Computed values

InRhTiO5 (P21/c); r²SCAN; magnetic moment: 0.00 μB/atom
Ca6MoO8 (I4/mmm); r²SCAN+U; magnetic moment: 0.00 μB/atom
Sn₃AgSe₄ (Cmmm, no. 65); r²SCAN+rVV10; magnetic moment: 0.00 μB/atom
Ni₃CeCs₂S₆ (Fmmm, no. 69); r²SCAN+rVV10; magnetic moment: 0.00 μB/atom
Co₂HfB₂ (I4/mmm, no. 139); r²SCAN; magnetic moment: 0.00 μB/atom
Be₂Mn (Fd3̄m, no. 227); r²SCAN; magnetic moment: 0.00 μB/atom
PuTlNa₂Cl₈ (P2/m, no. 10); r²SCAN+U; magnetic moment: 0.00 μB/atom
LaY2Pt3Sb3 (P3m1); r²SCAN; magnetic moment: 0.00 μB/atom